r²SCAN + spin-orbit coupling run on Ga10 Ge1 O20 Pb3 in C2/m finished: r2SCAN band gap with spin-orbit coupling = 3.30 eV
r²SCAN + spin-orbit coupling run on Cu1 K2 Sb1 in Cmcm finished: r2SCAN band gap with spin-orbit coupling = 1.31 eV
r²SCAN + spin-orbit coupling run on ScIn(BO3)2 in R-3 finished: r2SCAN band gap with spin-orbit coupling = 4.84 eV
r²SCAN + spin-orbit coupling run on B2 O6 Pb3 in C2/m finished: r2SCAN band gap with spin-orbit coupling = 2.93 eV
r²SCAN + spin-orbit coupling run on RbZn2SbH2 in Cmcm finished: r2SCAN band gap with spin-orbit coupling = 1.57 eV
r²SCAN + spin-orbit coupling run on Tl2CeU3O12 in R-3m finished: r2SCAN band gap with spin-orbit coupling = 1.71 eV
r²SCAN + spin-orbit coupling run on Cd2 Cs1 F7 Li2 in Imm2 finished: r2SCAN band gap with spin-orbit coupling = 4.32 eV
r²SCAN + spin-orbit coupling run on C15H18N2O2 in P1 finished: r2SCAN band gap with spin-orbit coupling = 2.88 eV
r²SCAN + spin-orbit coupling run on Fr2AsOF5 in I4mm finished: r2SCAN band gap with spin-orbit coupling = 3.95 eV
r²SCAN + spin-orbit coupling run on Ba2 P4 Rb4 Sn1 in Cc finished: r2SCAN band gap with spin-orbit coupling = 0.99 eV
r²SCAN + spin-orbit coupling run on At1 Cl4 K5 in R-3m finished: r2SCAN band gap with spin-orbit coupling = 2.60 eV
r²SCAN + spin-orbit coupling run on F4 Ti1 in C2/c finished: r2SCAN band gap with spin-orbit coupling = 5.60 eV
r²SCAN + spin-orbit coupling run on Zn(IO3)2·2H2O in P-1 finished: r2SCAN band gap with spin-orbit coupling = 3.71 eV
r²SCAN + spin-orbit coupling run on Al1 La1 S4 Sr1 in P2_1/m finished: r2SCAN band gap with spin-orbit coupling = 2.16 eV
r²SCAN + spin-orbit coupling run on Ca1 Cs2 S4 Th1 in P2/m finished: r2SCAN band gap with spin-orbit coupling = 2.47 eV
r²SCAN + spin-orbit coupling run on Ba6Sc2Ti4O17 in P63/mmc finished: r2SCAN band gap with spin-orbit coupling = 3.08 eV
r²SCAN + spin-orbit coupling run on KNaHfBr6 in P-31c finished: r2SCAN band gap with spin-orbit coupling = 3.72 eV
r²SCAN + spin-orbit coupling run on C8H12NO5PS2 in P2_1/m finished: r2SCAN band gap with spin-orbit coupling = 4.39 eV
r²SCAN + spin-orbit coupling run on Br1 Cs1 F6 in R-3 finished: r2SCAN band gap with spin-orbit coupling = 4.12 eV
r²SCAN + spin-orbit coupling run on Ca2 Mo1 O5 in C2 finished: r2SCAN band gap with spin-orbit coupling = 3.28 eV
r²SCAN + spin-orbit coupling run on Se3 Te1 Zn4 in P-43m finished: r2SCAN band gap with spin-orbit coupling = 1.45 eV
r²SCAN + spin-orbit coupling run on Fr1 H4 Rh1 in C2/c finished: r2SCAN band gap with spin-orbit coupling = 1.21 eV